At the r2SCAN+rVV10 level, the (0001) surface of TlSmS2 [R-3m] (remark: 4f levels left out) shows a surface ionization energy of 4.6 eV. According to HSE06+SOC, electrons in Mg4Te3S [Pmm2] has a Seebeck coefficient at 600 K and a carrier concentration of 1e+18 cm⁻³ of -412 uV/K, a Seebeck coefficient at 600 K and a carrier concentration of 1e+19 cm⁻³ of -221 uV/K and a Seebeck coefficient at 600 K and a carrier concentration of 1e+20 cm⁻³ of -78 uV/K. According to r2SCAN+rVV10 with HSE06 band edges, the S_i defect in 1T-PtS2 (optimal growth conditions for forming the defect) (remark: further charges may be stable) has a formation energy at the VBM for charge state 0 of 1.97 eV. At the HSE06+BSE level, LaCl3 [P6_3/mmc] (remark: doubtful) shows a binding energy of the lowest Q = 0 exciton of 0.721 eV, an E_X (lowest bright state) of 4.254 eV and an index of refraction at 589 nm (excitons included) of 2.074. Experiment gives LaCl3 (hexagonal, P63/m) a refractive index of 1.9. According to DFT (r2SCAN), Au5MgBa3 [Pnma] has a surface energy of the most stable facet and termination of 0.46 J m-2 and a work function of the most stable termination of the lowest-energy surface of 2.40 eV. At the DFT (r2SCAN) level, ScMg2Rh [I4/mmm] shows a shear modulus of 39.9 GPa, a Young modulus of 100 GPa, a Poisson coefficient of 0.25, a theoretical density of 4.23 g/cm^3, a modulus of hydrostatic compression of 64.0 GPa and an A_U of 1.5. At the EAM (force field) level, Mg2Ti3 [R-3m] (remark: without LO-TO splitting) shows a highest-frequency Γ mode without LO–TO splitting of 319 cm-1. At the r2SCAN shifted to the HSE06 gap level, Zn2OF2 [Ibam] shows a photon energy at which the direct absorption coefficient reaches 1 μm⁻¹ of 3.51 eV, a calculated blueshift of the absorption onset from the bandgap of 0.05 eV, a photon energy at which the direct absorption coefficient reaches 10 μm⁻¹ of 5.30 eV, an α_dir(589 nm) of 0.00 per μm and an ideal solar cell efficiency η (thickness L = 0.5 μm, direct absorption) of 1.1 %. At the DFT (r2SCAN) level, cubic Laves phase Zn2Hf shows an EFG V_zz (Hf) of 0.00 ×10²¹ V/m², an EFG V_zz (Zn) of 3.46 ×10²¹ V/m², an EFG asymmetry parameter η at the Zn site of 0.00, a magnitude of e²qQ/h at the Zn site of 10.2 MHz and a highest Zn NQR frequency of 3.06 MHz. At the DFT (r2SCAN) level, Al4Ti [I4/m] (spin-restricted) shows a shear modulus of 51.6 GPa and a Young modulus of 133 GPa. According to DFT (r2SCAN), Al2In3Sr3 [C2/m] has a L* (CIELAB colour) of 80, a color coordinate a* of -2, a CIELAB b* of 2 and a CIELAB chroma C* of 3. At the DFT (r2SCAN) level, CuIrHfMg [F-43m] shows an interband contribution to ε_2 at 0.5 eV of 42, an interband contribution to ε_2 at 0.75 eV of 42, an interband contribution to ε_2 at 1 eV of 37, an interband contribution to ε_2 at 1.25 eV of 25, an interband contribution to ε_2 at 1.5 eV of 12 and an interband contribution to ε_2 at 2 eV of 9.4. At the DFT (r2SCAN) level, NbHfSrNaO6 [F-43m] shows a volume per atom of 13 A^3/atom. At the r2SCAN+rVV10 level, CePbLi2Cl8 [P-1] shows an energy above hull (E_hull) of 61 meV per atom, a cohesive energy (E_coh) of 3.74 eV per atom, a theoretical density of 3.31 g/cm^3 and a spin-orbit-corrected formation energy per atom of -1.946 eV per atom. At the DFT (r2SCAN) level, a dilute Pt solute in Zr5C4 [R-3m] shows a Pt solution enthalpy of 0.17 eV, a platinum solution energy E_sol at saturation of 2.36 eV and a Pt solute misfit volume ΔV of 12.8 Å³. At the r2SCAN with HSE06 band edges level, a film of AlPt on a-Al2O3 (remark: a learned potential made the glass; doubtful) shows a Schottky barrier height for holes of 4.08 eV. At the DFT (r2SCAN) level, a (111)-oriented pyrite-type MgF2 surface shows a surface energy σ of 0.7 J m-2. At the r2SCAN+U level, KVS2O8 [C2/m] (at a temperature of 300 K) shows a median heat-carrier speed of 2.5 km s⁻¹. According to r2SCAN+U, CoMgTl2F6 [Fm-3m] has an EFG asymmetry parameter η at the Co site of 0.00, a magnitude of e²qQ/h at the Co site of 90.6 MHz, a highest Co NQR frequency of 19.4 MHz, an EFG V_zz (F) of 6.69 ×10²¹ V/m² and an EFG asymmetry parameter η at the F site of 0.10. According to r2SCAN with HSE06 band edges, Al on Ge's site in LaGeBO5 [P31] has an E_ZPL (electron capture, initial charge 0) of 4.90 eV, a reorganization energy for electron capture by the q = 0 defect of 1.41 eV, a mean phonon energy of the q → q − 1 electron-capture transition with q = 0 of 54 meV, a Huang–Rhys factor (lower bound) for electron capture in the 0 charge state of 26.2, a classical electron capture barrier ΔE_b (initial charge 0) of 2.15 eV and a PL peak position for radiative electron capture by the 0 charge state of 3.48 eV. According to r2SCAN+rVV10, As34Ga24Se42 glass (remark: a learned potential made the glass) has a density (d) of 4.739 g/cm^3, a Young modulus of 32.8 GPa, a ⟨CN⟩ of 3.07, a mean bond length of 2.454 Å and an energy of formation of -0.302 eV per atom. According to DFT (r2SCAN), CuPdCaAs2 [I-4m2] has a number of 4d electrons per palladium atom in filled states of 9.4, an occupied Pd 4d band center relative to the Fermi level of -3.54 eV, a number of 3d electrons per copper atom in filled states of 9.8, an occupied Cu 3d band center relative to the Fermi level of -3.26 eV, a number of 4s electrons per arsenic atom in filled states of 1.7 and an occupied As 4s band center relative to the Fermi level of -11.86 eV. According to r2SCAN+SOC, Rb3HClF [P2_1/m] has a valence-band spin splitting of 0.00 meV, a valence-band spin-splitting coefficient α of 0.00 eV Å, a spin splitting Δ_CB of 0.00 meV and a SOC-induced spin-splitting parameter α (conduction band) of 0.00 eV Å. At the DFT (r2SCAN) level, SnInCuMg [P3m1] shows a volume per atom of 22 A^3/atom.